Calculated properties

Hf2Te3 (P2_1/m) was studied in r²SCAN+rVV10, where its minimum Hf–Te interatomic distance equals 2.83 Å. Within DFT-r2SCAN, Rb2YOs3O12 (R-3m) is found to have a minimum Os–O interatomic distance of 1.85 Å, a minimum Y–O interatomic distance of 2.24 Å and a minimum Rb–O interatomic distance of 3.19 Å.